Simulation summary

Compound; Symmetry; Case; Functional; Calculated E_gap [eV]; experimental value
RbWB3O8; P1; -; HSE06; 4.19; -
Na₃LiAgCl₃Br₂(100) surface; No. 44; 4.0 Å film; PBEsol; 3.02; -
LiI₃; No. 84; -; r2SCAN; 1.64; -
HfZr3O8; I-42m; at 12 GPa; HSE06@PBE; 6.12; -
alpha-LiAlO2; R-3m; -; LDA; 6.80; -
Rb2SnI2Br4; I4/m; -; DD-RSH-CAM with spin-orbit coupling; 2.89; -
Rb₂AgSe₂; No. 139; -; HSE06; 1.61; -
Cr₃Mo; No. 225; -; PBEsol; 0.00; -
K2NaInP2; Ibam; -; HSE06; 1.81; -
NaScS₂; No. 166; -; HSE06; 2.70; -
Hf₅Ga₃H; No. 193; -; r2SCAN; 0.00; -
NaBiTi₂O₆ (NBT); No. 99; at 4 GPa; LDA; 2.19; Na0.5Bi0.5TiO3 (alloy, R3c) at ambient pressure: optical gap 3.03 eV (ceramic, UV-visible)
W₂HfVS₈; No. 25; -; PBE+D3(BJ); 0.00; -
B2 potassium fluoride; -; -; HSE06; 8.92; KF (Fm-3m): band gap 10.8 eV
HfSiSe₄; No. 141; -; r2SCAN; 1.10; -
MgIn₂S₄ (magnesium thioindate); No. 164; -; DD-r²SCANH with spin-orbit coupling; 2.60; -